Calculated properties

At the PET-OMAD, quasi-harmonic to first order, at constant pressure (on a structure that the potential relaxed and DFT didn't) level, hexagonal Zr2PN in #194 shows a heat capacity at constant pressure at 300 K by a learned potential of 85.6 J/(mol K). At the PET-OMat, harmonic, on a structure that the potential relaxed and DFT didn't level, rhombohedral GdPdAs in #160 shows an upper edge divided by lower edge of the lowest-frequency gap in the phonon spectrum computed with a machine-learning force field (1 without a gap) of 1.1, a ZPE (MLIP) of 21.6 meV per atom and a harmonic lattice entropy at 298 K from ML force field phonons of 127.8 J/(mol K). According to PET-OMAD-S (machine-learned potential), RuOs3Al8 in Immm has a linear CTE α_avg (300 K) of 8.117 ppm/°C, a heat-capacity-weighted average of the mode Grüneisen parameters at room temperature of 1.686, a C_p(300 K) of 263.0 J/(mol K) and an entropy S at T = 298.15 K of 281.4 J/(mol K). At the PBEsol, harmonic, at constant volume level, tetragonal CsIBr in #139 shows an isochoric heat capacity at T = 298 K from harmonic lattice dynamics (DFT-PBEsol) of 74.1 J/(mol K).